* La2NiIn in P4/mmm, No. 123: DFT-r2SCAN hyperbolic window width 0.00 eV, average imaginary part of the interband relative permittivity (800–2500 nm) 32
* Y3AlN in Pm-3m, Si substituting for Al, 1 in 8: r2SCAN+SOC density of states within about 0.4 eV of the Fermi energy 0.408 states/eV per atom
* Na15Pb4 in I-43d: DFT-r2SCAN imaginary dielectric function ε_2 (interband only) at 3 eV 8.4, imaginary dielectric function ε_2 (interband only) at 5 eV 1.8
* ordered Mg0.125Zn0.875Te in I-42m, No. 121: PET-OMAD-S (machine-learned potential) (remark: without LO-TO splitting) ω_max(Γ) 272 cm⁻¹
* SrLa2O2(O2)2 in C2/m, No. 12: DFT-HSE06 calculated E_g 5.14 eV
* InSbO2 in R-3m: DFT-HSE06 (remark: without LO-TO splitting) ω_max(Γ) 540 cm⁻¹
* Tl2AuInBr6 in P1, No. 1: r2SCAN+rVV10 average volume of thallium atoms by Bader partitioning 31.6 Å^3, average volume of gold atoms by Bader partitioning 25.5 Å^3, average volume of indium atoms by Bader partitioning 15.4 Å^3, average volume of bromine atoms by Bader partitioning 34.2 Å^3
* Hg3BeS4 in I-42m, No. 121, hole carriers: r2SCAN with spin–orbit coupling (remark: The undoped crystal's own electrons and holes change the coefficient by 10 μV/K or more up to 10¹⁸ per cm³ at 900 K, and the second set's often at heavier doping and lower temperature too. Those values hang on the gap, and on giving electrons and holes the same relaxation time. r2SCAN usually makes a gap too narrow. HSE06 gives these bands a gap of 1.38 eV) peak relaxation-time-normalized power factor at 300 K 18 ×10¹⁰ W/(m K² s), peak relaxation-time-normalized power factor at 600 K 50 ×10¹⁰ W/(m K² s), peak relaxation-time-normalized power factor at 900 K 73 ×10¹⁰ W/(m K² s)
* HfMoSb4 in Cm, No. 8: PBE0 magnetization M 0.00 μ_B/atom
* Ca6Ag16N(110) slab in Im-3m, No. 229, a half layer of Ag termination above 4 Ag: DFT-r2SCAN directionally averaged tensile surface stress 0.8 N/m
* Ba3Sr2Pd2 in C2/m: DFT-r2SCAN E_hull 40 meV atom⁻¹, cohesive energy 2.92 eV per atom, density 4.49 g/cm³
* LiAg3TiSe4 in P-43m, No. 215: r2SCAN+rVV10 Ti–Se nearest-neighbor distance 2.48 Å, Ag–Se nearest-neighbor distance 2.58 Å, Li–Se nearest-neighbor distance 2.78 Å
* Li4PmTm3Se8 in R-3m, No. 166: DFT-r2SCAN m_e* (DOS) 0.94 m0, effective density of states for electrons at T = 300 K 2.3e+19 cm^-3, energy distance from the lowest conduction band to the next 0.00 eV, hole mass 0.78 m0, effective hole mass for density of states calculations 2.2 m0, effective density of states for holes at T = 300 K 8.2e+19 cm^-3
* Y6TcI10 in P-1, No. 2: r2SCAN+rVV10 magnetization M 0.00 μ_B/atom
* TiMg2 in P6/mmm, No. 191: EAM (force field) volume 20.3 A^3/atom
* BN (0001) [P6_3/mmc]/HfN (100) [Fm-3m] stack: r2SCAN+rVV10 (remark: an idealized interface; this method failed its lab check) clamped-ion interfacial 1/C -2.5 m²/F, clamped-ion EOT penalty -0.8 Å
* gypsum (CaSO4·2H2O): r2SCAN+rVV10 B/G 2.69, longitudinal wave velocity 5.67 km/s, v_t 2.83 km/s, mean sound speed 3.17 km/s, Debye temperature θ_D 439 K, minimum lattice thermal conductivity κ_min 1.4 W/m·K; vs observed: longitudinal speed of sound = 5.8 km/s (gypsum), transverse speed of sound = 2.37 km/s (gypsum, polycrystal, 293 K)
* NiP2Se6 in C2, No. 5: r2SCAN with spin–orbit coupling spin splitting of the valence band 14 meV, k-linear spin-splitting coefficient of the valence band 0.15 eV Å, conduction-band spin splitting Δ_c 65 meV
* Ti3SnO8 in Immm, No. 71, Va_O, site 4i at 0 0 0.31: r2SCAN with HSE06 band edges (remark: further charges may be stable; By its imaginary polar vibration the perfect crystal would distort at 0 K, and these numbers are for the undistorted form) ZPL energy for hole capture by the +1 charge state 3.07 eV, reorganisation energy λ for hole capture by a centre of charge +1 0.52 eV, mean energy of the phonons coupled to hole capture by a centre of charge +1 87 meV, HR factor S, lower limit (h⁺ capture, charge state +1) 6.0, classical nonradiative hole-trapping barrier (defect charge +1 before capture) 3.11 eV, PL peak position for radiative hole capture by the +1 charge state 2.55 eV
* C6H14N2 in P21/c, +2.25% biaxial strain in the (001) plane: DD-PBE0 calculated E_g 7.87 eV
* CrGeWO6(110) slab in P4_2nm, No. 102, O (out of 3 O) termination above 2 O (out of 3 O) and Cr2Ge2W2O6: r2SCAN+U offset of occupied surface levels above the VB edge 0.97 eV, energy separation of unfilled surface states below the conduction-band bottom 0.20 eV, directionally averaged tensile surface stress 1.0 N/m
* K3PaTi2Te6 in C2/m, No. 12: r2SCAN+rVV10 volume 32.0 A^3/atom
* Y2GeTaN5 in Cmc2_1, No. 36, hole carriers: HSE06 with spin–orbit coupling peak relaxation-time-normalized power factor at 300 K 5.3 ×10¹⁰ W/(m K² s), peak relaxation-time-normalized power factor at 600 K 15 ×10¹⁰ W/(m K² s), peak relaxation-time-normalized power factor at 900 K 24 ×10¹⁰ W/(m K² s)
* CaYZn4(100) slab in Immm, No. 71, 6.6 Å film: DFT-PBEsol density of states within about 0.2 eV of the Fermi energy 0.885 states/eV per atom